- cesium rubidium bismuth antimonide CsRbBiSb (space group P212121): r2SCAN+rVV10 net moment m per formula unit 0.00 Bohr magnetons
- Ca6CSb2O (space group Fm-3m): r²SCAN total magnetic moment 0.00 μB per formula unit